DFT (PBE) gives simple cubic arsenic a unit cell volume of 20.41 Å³ and a number of atoms in the cell of 1.

r²SCAN+U gives Sr2ScV2O9 [Pm] a unit cell volume (28 atoms) of 397.0 Å³.

r²SCAN+rVV10 predicts that Zn₄InP₅ [No. 36] has a unit cell volume (Z = 4) of 733.6 Å³.

DFT (r2SCAN) gives NbMnCo [Imma] a unit cell volume of 160.2 Å³, a number of atoms in the cell of 12 and a volume per atom of 13.35 Å³.

DFT (r2SCAN) gives BaPbGe2O6 [Fm-3m] a unit cell volume (Z = 4) of 466.7 Å³ and a volume per atom of 11.67 Å³.

DFT (r2SCAN) gives Sn₃Si₅ [No. 160] a unit cell volume (hexagonal axes) of 604.2 Å³ and a number of formula units Z of 3.

DFT (r2SCAN) predicts that ordered SrHf₀.₅Ti₀.₅Se₃ [No. 99] has a unit cell volume of 269.2 Å³ and a number of atoms in the cell of 10.

DFT (r2SCAN) predicts that In₂AlAs₃ [No. 119] has a unit cell volume (Z = 2) of 317.4 Å³.

DFT (r2SCAN) predicts that CsMgAuSe₂ [No. 67] has a unit cell volume of 604.6 Å³ and a number of formula units Z of 4.

DFT (r2SCAN) gives NbCuZn₁₁ [No. 12] a unit cell volume (26 atoms) of 364.0 Å³ and a volume per atom of 14.00 Å³.

BEEF-vdW gives spinel tricobalt tetraselenide [No. 227] a unit cell volume (56 atoms) of 978.2 Å³.

optB88-vdW predicts that LiPd₂Sn [No. 225] has a unit cell volume (Z = 4) of 263.8 Å³ and a volume per atom of 16.49 Å³.

DFT (r2SCAN) gives HfCu₄Si₂ [No. 136] a unit cell volume (14 atoms) of 185.6 Å³.

DFT (r2SCAN) predicts that Tc₃Pd [No. 194] has a unit cell volume of 114.2 Å³ and a number of atoms in the cell of 8.

r²SCAN+rVV10 predicts that SiCH₂Br₂ [No. 46] has a unit cell volume of 448.8 Å³ and a number of formula units Z of 4.

r²SCAN+rVV10 predicts that CsAlI4 [I41/a] has a unit cell volume (Z = 4) of 1128 Å³.

SevenNet-l3i5 (machine-learned potential) predicts that KBiTi2O6 [Pmm2] has a unit cell volume of 139.5 Å³ and a number of formula units Z of 1.

DFT (PBEsol) gives Hg2Zn3SSe4 [R3m] a unit cell volume (hexagonal axes) of 724.4 Å³, a number of formula units Z of 3 and a volume per atom of 24.14 Å³.

DFT (PBEsol) predicts that Sr₂CuO₂Br [No. 166] has a unit cell volume (hexagonal axes) of 393.0 Å³ and a number of atoms in the cell of 18.

r²SCAN+rVV10 predicts that Rb₂Tl₇Cl₉ [No. 38] has a unit cell volume (36 atoms) of 1291 Å³.

DFT (r2SCAN) predicts that zinc-blende cadmium selenide [No. 216] has a unit cell volume of 231.2 Å³ and a number of atoms in the cell of 8.

DFT (r2SCAN) predicts that BaLaCuS₃ [No. 11] has a unit cell volume of 316.9 Å³ and a number of formula units Z of 2.

TM gives HfZr₂CN₂ [No. 44] a unit cell volume (12 atoms) of 145.5 Å³.

DFT (r2SCAN) gives B2 MnNi [Pm-3m] a unit cell volume of 24.92 Å³ and a number of formula units Z of 1.

DFT (PBEsol) predicts that TaSi₂C₃ [No. 8] has a unit cell volume (24 atoms) of 291.1 Å³.

DFT (r2SCAN) gives Ba2HfS4 [I4/mmm] a unit cell volume of 385.0 Å³ and a number of formula units Z of 2.

DFT (r2SCAN) gives Ti₄IrAu [No. 123] a unit cell volume of 96.96 Å³ and a number of formula units Z of 1.

DFT (r2SCAN) gives Ba2GeN2 [P42/mbc] a unit cell volume of 886.4 Å³, a number of atoms in the cell of 40 and a volume per atom of 22.16 Å³.

DFT (PBE) predicts that FeCo₃S₈ [No. 148] has a unit cell volume (hexagonal axes, Z = 3) of 492.6 Å³.

r²SCAN+rVV10 gives Cu₂ZnSnS₄ (CZTS) [No. 82] a unit cell volume (16 atoms) of 313.3 Å³ and a volume per atom of 19.58 Å³.

WC gives NaSrZnBi [No. 216] a unit cell volume (Z = 4) of 458.6 Å³ and a volume per atom of 28.66 Å³.

PET-MAD-S 1.6 (machine-learned potential) gives LaRu₂Ga [No. 63] (remark: doubtful: it relaxed to a cell whose proportions differ from the given one's by over 8%) a unit cell volume (16 atoms) of 320.3 Å³.